With r²SCAN, we obtain for the (103) surface of tetragonal Nb7Ta (space group I4/mmm, #139) a surface energy of 2.56 J m⁻². Calculations on calcium-site yttrium in rhombohedral Ca2O8Pt3 (space group R-3m, #166) with r²SCAN with HSE06 band edges (remark: further charges may be stable) yield an unpaired electron count at charge +1 of 0.00 and an unpaired electron count at charge 0 of 1. With r²SCAN with HSE06 band edges, we obtain for nitrogen-site carbon in monoclinic Ca3HfN6Zr2 (space group C2/m, #12) (4i, frac. coords. 0.17 0 0.06, growth conditions minimizing the defect's E_form) (remark: further charges may be stable) a formation energy with the Fermi level at midgap of 1.81 eV. Calculations on tetragonal SiVZr (space group I4/mmm, #139) with r²SCAN yield a lightness (L*) of 78, an a* value of 1, a yellowness (b*) of 3 and a C* (CIELAB color) of 3. Calculations on KW3Te3 (space group Pnma) with r²SCAN+rVV10 yield a compression modulus of 35 GPa. Calculations on monoclinic C17H18O5 (space group C2, #5) with r²SCAN + SOC yield a r2SCAN gap with SOC of 2.96 eV. With HSE, we obtain for trigonal Cl6LiNaPu (space group P-31c, #163) a theoretical VBM–CBM gap of 2.73 eV. With r²SCAN+rVV10, we obtain for orthorhombic BiMnSe5Sn2 (space group Cmc21, #36) a slope of ln(magnetic moment) vs. ln(volume) of 0.10 and an inverse volume compressibility of 22.5 GPa.